Computed values

r²SCAN+rVV10 shifted to the HSE06 gap predicts that monoclinic SrPaBr₆ (C2/c) has a long-wavelength limit of the optical refractive index n_∞ of 1.73, an ε_∞ of 3.01, an optical constant n at 589 nm of 1.76, a Δn (long-wavelength limit) of 0.020, a birefringence value (Δn) at λ = 589 nm of 0.021 and an Abbe value of 37.